crystal  symmetry  functional  cell volume [Å³]  number of atoms in the cell
LiSm3SiS7  P6_3  DFT-HSE06  496.3  24